Calculated properties

beta-calcium tetraborate, Li atom occupying a Ca lattice site (Li_Ca) by r²SCAN with HSE06 band edges (remark: further charges may be stable) → ZPL of the conduction-band-to-defect transition (initial charge state 0) 6.93 eV, E_rel (e⁻ capture at q = 0) 1.48 eV, average vibrational quantum for electron capture by a centre of charge 0 115 meV, Huang–Rhys factor (lower bound) for electron capture in the 0 charge state 12.9, classical barrier for electron capture by multiphonon emission at a center of charge 0 5.00 eV, luminescence peak if a centre of charge 0 captures an electron radiatively 5.45 eV
rhombohedral ordered Ga1.5Al0.5O3 [R-3], O-site vacancy (V_O), on the 18f position with (x, y, z) = (0.01, 0.7, 0.12) by r²SCAN with HSE06 band edges (remark: further charges may be stable) → zero-phonon energy for hole capture at a centre of charge 0 3.26 eV, d_FC (hole capture, initial charge state 0) 1.47 eV, mean energy of the phonons coupled to hole capture by a centre of charge 0 47 meV, lower bound on the HR factor for hole capture at charge 0 31.2, classical barrier for nonradiative hole capture in charge state 0 0.55 eV, PL peak position for radiative hole capture by the 0 charge state 1.79 eV
orthorhombic CsTmZnSe3 [Cmcm], Zn-on-Tm antisite defect (Zn_Tm) by r²SCAN+rVV10 with HSE06 band edges → ZPL of the conduction-band-to-defect transition (initial charge state 0) 2.22 eV, E_rel (e⁻ capture at q = 0) 0.80 eV, average vibrational quantum for electron capture by a centre of charge 0 16 meV, Huang–Rhys factor (lower bound) for electron capture in the 0 charge state 48.6, classical barrier for electron capture by multiphonon emission at a center of charge 0 0.63 eV, luminescence peak if a centre of charge 0 captures an electron radiatively 1.42 eV
zircon-type scandium vanadate, Sc self-interstitial (Sc_i) by r²SCAN with HSE06 band edges (remark: further charges may be stable) → zero-phonon energy for hole capture at a centre of charge +2 2.76 eV, d_FC (hole capture, initial charge state +2) 0.58 eV, mean energy of the phonons coupled to hole capture by a centre of charge +2 82 meV, lower bound on the HR factor for hole capture at charge +2 7.0, PL peak position for radiative hole capture by the +2 charge state 2.19 eV
H-type lanthanum disilicate [P-1], O-site vacancy (V_O), on the 2i (0.06, 0.98, 0.15) site by r²SCAN with HSE06 band edges (remark: further charges may be stable) → ZPL of the conduction-band-to-defect transition (initial charge state +1) 3.45 eV, E_rel (e⁻ capture at q = +1) 1.39 eV, average vibrational quantum for electron capture by a centre of charge +1 67 meV, Huang–Rhys factor (lower bound) for electron capture in the +1 charge state 20.9, classical barrier for electron capture by multiphonon emission at a center of charge +1 0.76 eV, luminescence peak if a centre of charge +1 captures an electron radiatively 2.06 eV
Ag2Ti4O9 [C2/m], F on O's site, site 4i at 0.48 0 0.14 by r²SCAN with HSE06 band edges (remark: further charges may be stable) → zero-phonon energy for hole capture at a centre of charge 0 2.60 eV, d_FC (hole capture, initial charge state 0) 0.68 eV, mean energy of the phonons coupled to hole capture by a centre of charge 0 84 meV, lower bound on the HR factor for hole capture at charge 0 8.1, classical barrier for nonradiative hole capture in charge state 0 1.34 eV, PL peak position for radiative hole capture by the 0 charge state 1.92 eV
beta-cadmium diphosphide, Ge atom occupying a P lattice site (Ge_P), 8b site (0.19, 0.71, 0.43) by r²SCAN with HSE06 band edges → ZPL of the conduction-band-to-defect transition (initial charge state 0) 1.35 eV, E_rel (e⁻ capture at q = 0) 0.17 eV, average vibrational quantum for electron capture by a centre of charge 0 24 meV, Huang–Rhys factor (lower bound) for electron capture in the 0 charge state 7.1, classical barrier for electron capture by multiphonon emission at a center of charge 0 2.05 eV, luminescence peak if a centre of charge 0 captures an electron radiatively 1.18 eV
Sc2(CN2)3 [R-3c], interstitial Sc by r²SCAN with HSE06 band edges (remark: further charges may be stable) → zero-phonon energy for hole capture at a centre of charge +2 2.71 eV, d_FC (hole capture, initial charge state +2) 0.55 eV, mean energy of the phonons coupled to hole capture by a centre of charge +2 90 meV, lower bound on the HR factor for hole capture at charge +2 6.2, PL peak position for radiative hole capture by the +2 charge state 2.16 eV
WSeS [P-6m2], S vacancy by r²SCAN+rVV10 with HSE06 band edges → zero-phonon energy for hole capture at a centre of charge -1 0.95 eV, d_FC (hole capture, initial charge state -1) 0.10 eV, mean energy of the phonons coupled to hole capture by a centre of charge -1 21 meV, lower bound on the HR factor for hole capture at charge -1 4.7, classical barrier for nonradiative hole capture in charge state -1 1.89 eV, PL peak position for radiative hole capture by the -1 charge state 0.86 eV
cubic cerium dioxide, interstitial H atom (H_i) by r²SCAN with HSE06 band edges → zero-phonon energy for hole capture at a centre of charge 0 3.00 eV, d_FC (hole capture, initial charge state 0) 0.51 eV, mean energy of the phonons coupled to hole capture by a centre of charge 0 65 meV, lower bound on the HR factor for hole capture at charge 0 7.9, classical barrier for nonradiative hole capture in charge state 0 3.05 eV, PL peak position for radiative hole capture by the 0 charge state 2.49 eV
BiGaTeO6 [P312], O vacancy by r²SCAN with HSE06 band edges (remark: further charges may be stable) → ZPL of the conduction-band-to-defect transition (initial charge state +2) 2.20 eV, E_rel (e⁻ capture at q = +2) 1.54 eV, average vibrational quantum for electron capture by a centre of charge +2 44 meV, Huang–Rhys factor (lower bound) for electron capture in the +2 charge state 35.0, classical barrier for electron capture by multiphonon emission at a center of charge +2 0.07 eV
chekhovichite (Bi2Te2O5(TeO3)2), Te self-interstitial (Te_i) by r²SCAN with HSE06 band edges → ZPL of the conduction-band-to-defect transition (initial charge state +1) 2.34 eV, E_rel (e⁻ capture at q = +1) 1.17 eV, average vibrational quantum for electron capture by a centre of charge +1 34 meV, classical barrier for electron capture by multiphonon emission at a center of charge +1 0.30 eV, luminescence peak if a centre of charge +1 captures an electron radiatively 1.18 eV, 300 K emission peak width (FWHM) for capture of a CBM electron by the +1 charge state 0.62 eV